DFT results

DFT (r2SCAN) gives B6Ni12Zr (space group R-3m, no. 166) a convex hull distance ΔE_hull of 50 meV per atom, a cohesive energy per atom of 5.52 eV atom⁻¹, a density of states at the Fermi level of 0.53 per eV per atom, a bare linear specific-heat coefficient γb of 23.8 mJ/(mol K²) and a D_calc of 7.82 g/cm³.
DFT (r2SCAN) predicts that B4Fe2Rh3Y2 (space group Fmmm, no. 69) has a convex hull distance ΔE_hull of 74 meV per atom, a cohesive energy per atom of 5.91 eV atom⁻¹, a density of states at the Fermi level of 0.37 per eV per atom, a bare linear specific-heat coefficient γb of 9.7 mJ/(mol K²) and a D_calc of 7.33 g/cm³.
DFT (r2SCAN) gives Sm2Sn2O7 (space group Fd-3m) a vib. entropy (50 K) of 15 J/(mol K), a vib. entropy (100 K) of 58 J/(mol K), a vib. entropy (200 K) of 150 J/(mol K), a vib. entropy (298 K) of 227 J/(mol K), a vib. entropy (600 K) of 394 J/(mol K) and a vib. entropy (1000 K) of 528 J/(mol K).
DFT (r2SCAN) gives LaMg2Ni2 (space group I4/mmm, no. 139) a convex hull distance ΔE_hull of 46 meV per atom, a cohesive energy per atom of 3.50 eV atom⁻¹, a density of states at the Fermi level of 0.59 per eV per atom, a bare linear specific-heat coefficient γb of 6.90 mJ/(mol K²) and a D_calc of 5.20 g/cm³.